Computed values

Li7V5O12 (C2/m) / r²SCAN+U / elastic shear modulus 80 GPa / Young's modulus E 197 GPa
La2Zn3In2 (C2/m) / DFT (r2SCAN) / main component V_zz of the EFG tensor at La 3.82 ×10²¹ V/m² / EFG asymmetry parameter η at the La site 0.68 / size of the La NMR quadrupolar coupling C_Q 19.0 MHz / frequency of the uppermost La NQR line 3.88 MHz / main component V_zz of the EFG tensor at In -14.6 ×10²¹ V/m² / EFG asymmetry parameter η at the In site 0.52
ScRhIn5 (P4/mmm) / DFT (LDA) / V/N 21 Å³ per atom
NaNi4As3 (P4/mmm) / DFT (r2SCAN) / bulk modulus B_0 105 GPa
NbSe3 (P21/m), at 600 K / r²SCAN+rVV10 / frequency at which the normalised accumulated lattice thermal conductivity for 100 nm crystallites reaches 50% 52 cm⁻¹ / frequency at which the normalised accumulated lattice thermal conductivity for 100 nm crystallites reaches 90% 159 cm⁻¹
RbAg2AsSe4 (I222) / r²SCAN+rVV10 / CBM effective mass 0.70 mₑ
LiNbSeO6 (R3) / DFT-PBEsol / lowest zone-center optical phonon frequency (negative if imaginary) 177.8 cm⁻¹ / ⟨ε_∞⟩ 6.102 / average lattice thermal conductivity at 300 K 8.729 W m-1 K-1 / lattice contribution to the thermal conductivity normal to the c axis at 300 K 8.273 W m-1 K-1 / lattice thermal conductivity κ_L along c at 300 K 9.640 W m-1 K-1 / mean κ_lat of the monoisotopic crystal at T = 300 K 8.767 W m-1 K-1
Pd3Ag (Cmmm), palladium-site zinc (next to 4 Ag and 8 Pd), 1/27 substitution / r²SCAN+D3(BJ) / density of states N(E) averaged over approximately E_F ± 0.4 eV 0.905 states/eV per atom
La2AlP3 (C2/c) / DFT (r2SCAN) / number of 5d electrons per lanthanum atom in filled states 1.8 / number of 4f electrons per lanthanum atom in filled states 0.2 / mean energy of the filled lanthanum 4f states measured from the valence band edge -1.34 eV / number of 3p electrons per aluminum atom in filled states 1.9 / number of 3p electrons per phosphorus atom in filled states 4.0 / mean energy of the filled phosphorus 3p states measured from the valence band edge -2.07 eV
P-4m2 AlInAs2(100) [zincblende (110)] on F-43m CuBr(110) / r²SCAN+rVV10 with HSE06 band edges (remark: not checked against measurements) / valence band discontinuity ΔE_v (positive if higher in AlInAs2) 0.79 eV / conduction band discontinuity ΔE_c (positive if higher in AlInAs2) 0.01 eV
(100) In4AlAs5 surface (I-4), t_film = 14.2 Å / hybrid DFT (HSE06) / computed minimum direct band gap 1.483 eV
Ta2Nb2Pt (Cm) / SG4 / density of states N(E) averaged over approximately E_F ± 0.4 eV 0.851 states/eV per atom / ΔH_mix relative to Nb4Pt (C2/m) and Ta4Pt (C2/m) -1.021 meV atom⁻¹
ZrSeI (Pmmn) / hybrid DFT (HSE06) / computed energy band gap 0.0 eV
Ba2ZnNpO6 (Fm-3m) / r²SCAN+U / V/N 15 Å³ per atom
Nb2Pt (P42/mnm) / DFT (r2SCAN) / V/N 17 Å³ per atom
lutetium fluoride (P-3m1) / hybrid DFT (HSE06) / computed direct gap E_g^dir 9.63 eV / computed band-gap energy (incl. SOC) 9.31 eV / computed smallest direct gap including spin–orbit coupling (SOC) 9.52 eV